Computed values

Q: What does HSEsol give for Cu2Br3 (space group R-3c)?
A: The theoretical band gap is 0.00 eV.

Task: estimate the GGA-PBEsol result for TiRuNiGa(110) (space group P4mm) (6.5 Å film).
Answer: theoretical band gap 0.00 eV

Q: What does HSE give for CsHgGaF6 (space group Pmmm)?
A: The theoretical band gap is 3.90 eV.

Task: estimate the HSE06@PBE result for alpha-B (space group R-3m) (at 2.5 GPa).
Answer: theoretical band gap 1.82 eV
In experiments on B (β, R-3m) at ambient pressure, the band gap is 1.5 eV (300 K).